First-principles data

With a calculation of effective masses (r²SCAN on HSE06's structure, without spin-orbit coupling), we obtain for hexagonal gallium nitride an energy of the lowest opposite-spin conduction state above the conduction band minimum of 0.00 eV, an energy of the next band above the CBM at the same k-point, relative to the CBM of 2.46 eV, a minimum energy spacing between the highest and second-highest valence bands near the band edge of 0.00 eV, a m_h* along the lightest direction of 1.48 m_e, an effective hole mass m_h* along the direction of largest mass of 1.60 m_e and an energy separation between the VBM and the opposite-spin valence band edge of 0.00 eV. Experiment gives it a hole mass of 0.6 m_e (hexagonal, 298 K).